First-principles data

RuFeHfGe (No. 216) (calculated at 300 K) was studied in DFT-r2SCAN, where its phononic part of the thermal conductivity equals 14 W/m-K, its κ_lat without phonon-isotope scattering equals 16 W/m-K, its lattice thermal conductivity at a grain size of 100 nm equals 9.4 W/m-K, its lattice thermal diffusivity α_L equals 5.2 mm²/s, its ρc_v equals 2.73 MJ/(m³ K) and its anharmonic linewidth/frequency (heat-capacity-weighted, %) equals 0.44.

Zr2AuP (R-3m) was studied in DFT-r2SCAN, where its total DOS at the Fermi energy calculated with SOC equals 0.40 per eV per atom.

Within r2SCAN+rVV10, silicon is found to have a D_calc of 2.32 g cm⁻³, an energy above the lowest-energy combination of other phases of 0 meV atom⁻¹ and a cohesive energy of 4.82 eV per atom. Experiment gives it a density of 2.33 g/cm³ (bulk) and a cohesive energy of 4.66 eV per atom (diamond, 0 K).

The Mössbauer signal from 119Sn nuclei in Sn4NiCa3 (No. 59) was studied in DFT-r2SCAN, where its average isomer shift relative to CaSnO3 or SnO2 equals 2.09 mm/s.

Within DFT-r2SCAN, SnAl4O7 (No. 31) is found to have a max. phonon frequency of 1013 cm⁻¹, a maximum ω_LO(Γ) of 1013 cm⁻¹, a ⟨ω_ph⟩ of 454 cm⁻¹, a Debye temp. (from avg. phonon frequency) of 870 K, a largest gap in the phonon spectrum of 97 cm⁻¹ and a zero-point energy of 84.3 meV atom⁻¹.

Within DFT-r2SCAN, tricopper silicide (No. 194) is found to have a heat of formation of -0.05 eV per atom. In the lab, Cu3Si (phase not stated) shows a formation enthalpy of -13.6 kJ/mol.

Within PBEsol+D3, lithium on the mercury site in HgCd2Se3 (No. 44) (1 out of 5) (remark: doubtful: it includes the strain energy of another functional's geometry) is found to have an energy of substitution of -1.03 eV.

Within r2SCAN shifted to the HSE06 gap, ThSrCs2O4 (No. 10) is found to have a long-wavelength refractive index of 1.86, an electronic dielectric constant of 3.48, an optical constant n at 589 nm of 1.90, a double refraction at long wavelengths of 0.053, a birefringence value (Δn) at λ = 589 nm of 0.056 and an Abbe number V_d of 38.

Tl2HfTe3 (P21/m) was studied in AMSET without the carriers' screening of phonons (r2SCAN's bands fitted to HSE06's, with spin-orbit coupling), where its Fröhlich scattering fraction for electrons in the impurity-free crystal at 600 K equals 97 %, its thermoelectric power factor (PF) anisotropy ratio, best/worst axis, with electron doping optimised for the best axis (AMSET, T = 600 K) equals 187.9, its peak n-type thermoelectric power factor S²σ at 600 K along the most favorable axis, from AMSET equals 20.9 μW/(cm K²), its σ (AMSET, n_e = 10¹⁹ cm⁻³, T = 600 K) equals 23 S/cm and its electron mobility at n = 10¹⁹ cm⁻³ and 600 K (AMSET) equals 10 cm² V⁻¹ s⁻¹.

Within DD-r2SCANH with spin-orbit coupling, InScF6 (No. 148) is found to have a computed E_g of 12.03 eV.

Within DFT-r2SCAN, Sn2GaAu3 (No. 139) is found to have an average Bader volume per Au atom of 25.3 Å3, an average Bader volume per Ga atom of 15.6 Å3 and an average Bader volume per Sn atom of 20.0 Å3.

GaNi3B (No. 194) was studied in DFT-r2SCAN, where its ε_2^inter(0.5 eV) equals 45, its ε_2^inter(0.75 eV) equals 38, its ε_2^inter(1 eV) equals 43, its ε_2^inter(1.25 eV) equals 34, its ε_2^inter(1.5 eV) equals 18 and its ε_2^inter(2 eV) equals 11.